Simulation summary

* C20H26MnN4O12S2 (No. 2), (011)-oriented surface, outermost layer H, subsurface H2O and 2 O: r2SCAN+rVV10 surface energy 0.21 J/m²
* TlPbI3 (Cmcm), (001) surface, ending in half a plane of TlI over I: r2SCAN+rVV10 surface energy 0.24 J/m²
* Ti3Mo3B4 (No. 38), (031)-oriented surface: DFT (r2SCAN) surface energy 3.27 J/m²
* In5As3Se3 (No. 25), (010)-oriented surface: r2SCAN+rVV10 surface energy 0.61 J/m²
* V3Rh2 (No. 139), (001)-oriented surface: DFT (r2SCAN) surface energy 1.76 J/m²
* YHf2Re6 (No. 63), (110)-oriented surface: DFT (r2SCAN) surface energy 2.71 J/m²
* Zr2Si3 (No. 59), (113)-oriented surface: DFT (r2SCAN) surface energy 1.63 J/m²
* YAu8Al2 (C2/m), (110) surface, 4.0 Å film: PET-OMAD-S (machine-learned potential) surface energy 1.05 J/m²
* AgCd2InS4 (No. 121), (102)-oriented surface: r2SCAN+rVV10 surface energy 0.60 J/m²
* SrPd2Si2 (No. 139), (001)-oriented surface: DFT (r2SCAN) surface energy 1.14 J/m²
* ScCrN2 (No. 166), (11-26)-oriented surface, outermost layer N, subsurface ScCr: DFT (r2SCAN) surface energy 2.71 J/m²
* Sc2SiSe (No. 141), (100)-oriented surface: DFT (r2SCAN) surface energy 0.73 J/m²
* VMo2O6 (P42/mnm), (110) surface: r2SCAN+U+rVV10 surface energy 1.12 J/m²
* ZrTiTe4 (No. 10), (001)-oriented surface: r2SCAN+rVV10 surface energy 0.19 J/m²
* Ca2BeN2 (No. 139), (100)-oriented surface, film thickness 3.5 Å: DFT-PBEsol surface energy 1.06 J/m²
* WC-type hafnium monosulfide, (11-20)-oriented surface, film thickness 10.1 Å: DFT (LDA) (remark: doubtful: it includes the strain energy of another functional's geometry) surface energy 2.21 J/m²